crystal, symmetry, method, result
UPa3Rb4Se8, "R-3m, No. 166", r²SCAN+rVV10, average atomic basin volume of rubidium from Bader analysis 27.9 Å³; average atomic basin volume of protactinium from Bader analysis 23.0 Å³; average atomic basin volume of uranium from Bader analysis 22.8 Å³; average atomic basin volume of selenium from Bader analysis 36.1 Å³
Bi2Ba6SbAt3, "C2/m, No. 12", r²SCAN+rVV10, average atomic basin volume of barium from Bader analysis 32.0 Å³; average atomic basin volume of bismuth from Bader analysis 62.7 Å³; average atomic basin volume of antimony from Bader analysis 60.6 Å³; average atomic basin volume of astatine from Bader analysis 62.9 Å³
MnCoTe2, "P-4m2, No. 115", r²SCAN+rVV10, average atomic basin volume of cobalt from Bader analysis 14.9 Å³; average atomic basin volume of manganese from Bader analysis 13.5 Å³; average atomic basin volume of tellurium from Bader analysis 36.5 Å³
MgSr2Ba, "P4mm, No. 99", DFT (r2SCAN), average atomic basin volume of barium from Bader analysis 42.9 Å³; average atomic basin volume of strontium from Bader analysis 48.4 Å³; average atomic basin volume of magnesium from Bader analysis 57.8 Å³
NiCu2S4, "Imma, No. 74", DFT (r2SCAN), average atomic basin volume of copper from Bader analysis 11.6 Å³; average atomic basin volume of nickel from Bader analysis 9.2 Å³; average atomic basin volume of sulfur from Bader analysis 19.9 Å³
In2Ca3Ge3, "Cmcm, No. 63", DFT (r2SCAN), average atomic basin volume of calcium from Bader analysis 15.5 Å³; average atomic basin volume of indium from Bader analysis 27.1 Å³; average atomic basin volume of germanium from Bader analysis 32.5 Å³
Ni2LaAsP, "P4/nmm, No. 129", DFT (r2SCAN), average atomic basin volume of lanthanum from Bader analysis 19.6 Å³; average atomic basin volume of nickel from Bader analysis 12.6 Å³; average atomic basin volume of arsenic from Bader analysis 17.8 Å³; average atomic basin volume of phosphorus from Bader analysis 18.3 Å³
In2NaF7, "Cmmm, No. 65", DFT (r2SCAN), average atomic basin volume of sodium from Bader analysis 11.2 Å³; average atomic basin volume of indium from Bader analysis 10.5 Å³; average atomic basin volume of fluorine from Bader analysis 15.6 Å³
WH2Br6, "C2/c, No. 15", r²SCAN+U+rVV10, average atomic basin volume of tungsten from Bader analysis 14.6 Å³; average atomic basin volume of hydrogen from Bader analysis 5.4 Å³; average atomic basin volume of bromine from Bader analysis 35.4 Å³
Ac2LaRb3S6, "C2/m, No. 12", r²SCAN+rVV10, average atomic basin volume of rubidium from Bader analysis 29.0 Å³; average atomic basin volume of lanthanum from Bader analysis 21.9 Å³; average atomic basin volume of actinium from Bader analysis 25.2 Å³; average atomic basin volume of sulfur from Bader analysis 37.0 Å³
Pd8InGa2, C2/m, DFT (r2SCAN), average atomic basin volume of palladium from Bader analysis 16.2 Å³; average atomic basin volume of indium from Bader analysis 15.1 Å³; average atomic basin volume of gallium from Bader analysis 11.3 Å³
Y2RuPt3Ge4, P-4m2, DFT (r2SCAN), average atomic basin volume of yttrium from Bader analysis 15.4 Å³; average atomic basin volume of ruthenium from Bader analysis 19.0 Å³; average atomic basin volume of platinum from Bader analysis 23.3 Å³; average atomic basin volume of germanium from Bader analysis 15.3 Å³
Al3Mn4Zr2C3, "C2/c, No. 15", DFT (r2SCAN), average atomic basin volume of zirconium from Bader analysis 13.5 Å³; average atomic basin volume of manganese from Bader analysis 11.8 Å³; average atomic basin volume of aluminum from Bader analysis 15.4 Å³; average atomic basin volume of carbon from Bader analysis 10.7 Å³
Cu4Y3Ge2Si2, "Immm, No. 71", DFT (r2SCAN), average atomic basin volume of yttrium from Bader analysis 14.9 Å³; average atomic basin volume of copper from Bader analysis 14.6 Å³; average atomic basin volume of germanium from Bader analysis 23.4 Å³; average atomic basin volume of silicon from Bader analysis 19.0 Å³
RhTa2B2, "P4/mbm, No. 127", DFT (r2SCAN), average atomic basin volume of tantalum from Bader analysis 12.2 Å³; average atomic basin volume of rhodium from Bader analysis 15.6 Å³; average atomic basin volume of boron from Bader analysis 9.5 Å³
RhNbGe, "P-6m2, No. 187", DFT (r2SCAN), average atomic basin volume of niobium from Bader analysis 13.6 Å³; average atomic basin volume of rhodium from Bader analysis 17.0 Å³; average atomic basin volume of germanium from Bader analysis 15.2 Å³
C3H6N10O2, "Pc, No. 7", r²SCAN+rVV10, average atomic basin volume of carbon from Bader analysis 5.7 Å³; average atomic basin volume of hydrogen from Bader analysis 2.8 Å³; average atomic basin volume of oxygen from Bader analysis 15.2 Å³; average atomic basin volume of nitrogen from Bader analysis 13.9 Å³
MgTa4Pt5, P4/mmm, DFT (r2SCAN), average atomic basin volume of magnesium from Bader analysis 5.2 Å³; average atomic basin volume of tantalum from Bader analysis 13.4 Å³; average atomic basin volume of platinum from Bader analysis 20.2 Å³
RhCrCs2S4, "C2/c, No. 15", r²SCAN+rVV10, average atomic basin volume of cesium from Bader analysis 36.0 Å³; average atomic basin volume of chromium from Bader analysis 10.0 Å³; average atomic basin volume of rhodium from Bader analysis 19.0 Å³; average atomic basin volume of sulfur from Bader analysis 29.9 Å³
HfU3Na4N8, "R-3m, No. 166", DFT (r2SCAN), average atomic basin volume of sodium from Bader analysis 8.9 Å³; average atomic basin volume of uranium from Bader analysis 16.2 Å³; average atomic basin volume of hafnium from Bader analysis 11.6 Å³; average atomic basin volume of nitrogen from Bader analysis 16.8 Å³
SnPd5Mg4, "P4/mmm, No. 123", DFT (r2SCAN), average atomic basin volume of magnesium from Bader analysis 5.6 Å³; average atomic basin volume of palladium from Bader analysis 24.5 Å³; average atomic basin volume of tin from Bader analysis 17.7 Å³
In3YTe6, "P21/m, No. 11", r²SCAN+rVV10, average atomic basin volume of yttrium from Bader analysis 16.6 Å³; average atomic basin volume of indium from Bader analysis 20.3 Å³; average atomic basin volume of tellurium from Bader analysis 38.7 Å³
C20H18Br4Cl2I2N2O2, "P-1, No. 2", r²SCAN+rVV10, average atomic basin volume of carbon from Bader analysis 9.7 Å³; average atomic basin volume of hydrogen from Bader analysis 6.1 Å³; average atomic basin volume of oxygen from Bader analysis 15.7 Å³; average atomic basin volume of nitrogen from Bader analysis 11.1 Å³; average atomic basin volume of iodine from Bader analysis 50.9 Å³; average atomic basin volume of bromine from Bader analysis 32.9 Å³
CdMgLaGe2, "I-4m2, No. 119", DFT (r2SCAN), average atomic basin volume of lanthanum from Bader analysis 24.4 Å³; average atomic basin volume of magnesium from Bader analysis 6.8 Å³; average atomic basin volume of cadmium from Bader analysis 24.6 Å³; average atomic basin volume of germanium from Bader analysis 28.7 Å³
Ga3ZnMg4Ba2, "P-4m2, No. 115", DFT (r2SCAN), average atomic basin volume of barium from Bader analysis 29.6 Å³; average atomic basin volume of magnesium from Bader analysis 9.8 Å³; average atomic basin volume of zinc from Bader analysis 32.6 Å³; average atomic basin volume of gallium from Bader analysis 43.6 Å³
PdSe2I6, P-1, r²SCAN+rVV10, average atomic basin volume of palladium from Bader analysis 19.8 Å³; average atomic basin volume of selenium from Bader analysis 24.9 Å³; average atomic basin volume of iodine from Bader analysis 42.2 Å³
BaSrIrSi, R3m, r²SCAN+rVV10, average atomic basin volume of barium from Bader analysis 38.8 Å³; average atomic basin volume of strontium from Bader analysis 41.3 Å³; average atomic basin volume of iridium from Bader analysis 32.3 Å³; average atomic basin volume of silicon from Bader analysis 18.8 Å³
TlLi2Na3I6, "C2/m, No. 12", r²SCAN+rVV10, average atomic basin volume of sodium from Bader analysis 10.3 Å³; average atomic basin volume of lithium from Bader analysis 4.6 Å³; average atomic basin volume of thallium from Bader analysis 30.5 Å³; average atomic basin volume of iodine from Bader analysis 53.7 Å³
MgFe4P12O36, P1, r²SCAN+U, average atomic basin volume of magnesium from Bader analysis 4.7 Å³; average atomic basin volume of iron from Bader analysis 8.5 Å³; average atomic basin volume of phosphorus from Bader analysis 2.8 Å³; average atomic basin volume of oxygen from Bader analysis 15.3 Å³
LaPt2Al, Pnma, DFT (r2SCAN), average atomic basin volume of lanthanum from Bader analysis 20.7 Å³; average atomic basin volume of platinum from Bader analysis 28.0 Å³; average atomic basin volume of aluminum from Bader analysis 6.4 Å³
K3Na2IrO6, C2/m, DFT (r2SCAN), average atomic basin volume of potassium from Bader analysis 17.8 Å³; average atomic basin volume of sodium from Bader analysis 8.3 Å³; average atomic basin volume of iridium from Bader analysis 10.4 Å³; average atomic basin volume of oxygen from Bader analysis 15.2 Å³
C6H17Cl2N3O5Pt, "P-1, No. 2", r²SCAN+rVV10, average atomic basin volume of nitrogen from Bader analysis 11.9 Å³; average atomic basin volume of hydrogen from Bader analysis 5.0 Å³; average atomic basin volume of platinum from Bader analysis 13.3 Å³; average atomic basin volume of carbon from Bader analysis 7.7 Å³; average atomic basin volume of oxygen from Bader analysis 15.6 Å³; average atomic basin volume of chlorine from Bader analysis 30.8 Å³